Simulation summary

[r2SCAN] La₂MgS₃ (lanthanum magnesium sulfide) in P-3m1, trigonal: unit-cell volume (6 atoms) = 138.3 Å³
[r2SCAN] ScRhCuSi in F-43m: unit-cell volume (16 atoms) = 226.8 Å³
[r2SCAN] Cd₂MgZnS₂Se₂ in Pm, monoclinic: unit-cell volume = 198.7 Å³, number of formula units Z = 1
[PBEsol] Pb₂SSe in P4/mmm, tetragonal: unit-cell volume (4 atoms) = 108.0 Å³
[LAK] Ca₂NCl in R-3m, rhombohedral: unit-cell volume (hexagonal axes, 12 atoms) = 230.8 Å³
[r2SCAN] V₆B₃C in Amm2, orthorhombic: unit-cell volume = 191.2 Å³, number of atoms in the cell = 20, volume per atom = 9.560 Å³
[HSE06] intermetallic Cu₂Ag in P4/nmm, tetragonal: unit-cell volume (Z = 2) = 87.34 Å³
[r2SCAN+U] Na2CuFeF6 in Fm-3m: unit-cell volume (40 atoms) = 524.8 Å³, volume per atom = 13.12 Å³
[PBEsol] intermetallic AgPt₇ in R-3m, rhombohedral: unit-cell volume (hexagonal axes) = 363.7 Å³, number of atoms in the cell = 24, volume per atom = 15.16 Å³
[LDA] Cs₂FeCdGe₆N₆ in Fm-3m, cubic: unit-cell volume (Z = 4) = 1809 Å³, volume per atom = 28.26 Å³
[r2SCAN+rVV10] CaZn₂O₃ (calcium zinc oxide) in Immm, orthorhombic: unit-cell volume (Z = 2) = 136.3 Å³, volume per atom = 11.36 Å³
[r2SCAN] Rh₂As₂SeS in Pm, monoclinic: unit-cell volume = 105.4 Å³, number of atoms in the cell = 6